Calculated properties

1. Ba3Pd2Sb3 [Cmcm, no. 63]: r2SCAN+rVV10 distance to the convex hull 20 meV per atom, cohesive energy of the solid 4.06 eV per atom, DOS at the Fermi level 0.22 per eV per atom, unrenormalized Sommerfeld coefficient γ0 4.16 mJ/(mol K²), density ρ 6.53 g/cm^3, ΔEf with SOC -1.060 eV per atom
2. Hf3FeGe3 [C2/m, no. 12]: r2SCAN meta-GGA distance to the convex hull 35 meV per atom, cohesive energy of the solid 5.66 eV per atom, DOS at the Fermi level 0.40 per eV per atom, unrenormalized Sommerfeld coefficient γ0 6.58 mJ/(mol K²), density ρ 11.22 g/cm^3, ΔEf with SOC -0.601 eV per atom